Computed values

Task: estimate the r²SCAN result for hexagonal La5RuPb3 [P63/mcm].
Answer: dNN(La–Ru) 2.86 angstrom and dNN(La–Pb) 3.44 angstrom

Task: estimate the r²SCAN result for trigonal LaScTeO6 [P-31c].
Answer: conduction-band effective mass 1.10 m_0

Task: estimate the HSE result for Ba3NbF10 [Cmcm].
Answer: high-frequency dielectric constant ε∞ 2.43, RI 1.56, optical anisotropy Δn 0.024, optical reflectivity at photon energies below Eg 0.048 and electronic polarizability volume 16.9 Å³ per formula unit

Task: estimate the r²SCAN result for AuPb [P63/mmc] (on the lattice of AuSn).
Answer: elastic modulus C13 96.62 GPa, elastic modulus C33 170.7 GPa, elastic modulus C44 40.22 GPa and ν_VRH 0.421

Q: What does r2SCAN+rVV10 give for HfBi2 [Pnnm]?
A: The bulk modulus B0 is 80 GPa.

Q: What does r²SCAN give for PdIrF6 [P-31c]?
A: The ΔEf is -1.6 eV/atom.

Task: estimate the r2SCAN+rVV10 result for monoclinic Sr5CaS6 [C2/m].
Answer: bulk modulus B0 56 GPa

Q: What does r²SCAN give for cubic Mn3ZnC [Pm-3m]?
A: The Mn-3d N(EF) per eV per Mn atom is 0.44, the Zn-3d N(EF) per eV per Zn atom is 0.011 and the C-2p N(EF) per eV per C atom is 0.23.

Task: estimate the phonons at Γ and the response to a field (r2SCAN+rVV10) result for K2HgSnSe4 [I-42m].
Answer: static dielectric constant used in AMSET 10.5 and effective energy of the polar optical phonons 18 meV

Task: estimate the r²SCAN result for CaPtGe2 [Cmcm].
Answer: D(EF) 0.38 per eV per atom

Task: estimate the r2SCAN+rVV10 result for monoclinic USe2Cl2 [C2/m].
Answer: minimum Se–Se interatomic distance 2.34 angstrom and dNN(U–Cl) 2.71 angstrom

Q: What does Boltzmann equation in the hybrid HSE06 give for monoclinic Sr2Sb2O5 [P21/m] (temperature: 300)?
A: The direction-averaged lattice thermal conductivity κ_lat at 300 K from the HSE06 phonon BTE is 2.57 W/mK, the smallest eigenvalue of κ_lat (HSE06, phonon BTE, T = 300 K) is 1.14 W/mK, the ratio of maximum to minimum directional lattice thermal conductivity at 300 K from the Boltzmann transport equation with HSE06 is 3.11, the mean relative phonon linewidth at 300 K (HSE06) is 3.0 % and the κC/(κP + κC) at 300 K (phonon BTE, HSE06) is 8.75 %.

Q: What does r2SCAN + spin-orbit coupling give for electron transport in orthorhombic thallium bromide?
A: The (S²σ/τ)_max at T = 300 K subject to abs(S) ≥ 100 μV/K is 7.8 ×10¹⁰ W/(m K² s).

Q: What does r²SCAN give for hexagonal Y2Ni3Si [P63/mmc]?
A: The average Bader volume of Y is 14.4 Å³, the average Bader volume of Ni is 15.6 Å³ and the average Bader volume of Si is 17.2 Å³.

Task: estimate the r2SCAN+rVV10 result for ε-GaSe (0001)/anti-Ruddlesden-Popper Na4OI2 (001).
Answer: ideal work of separation 0.180 J/m^2, minimum distance across the interface d_min 3.88 angstrom and dipole potential step across the interface 0.0651 eV

Task: estimate the r²SCAN result for monoclinic Mg17CuAl11 [Cm].
Answer: maximum ρλ over the transport axes 20.1 ×10⁻¹⁶ Ω m²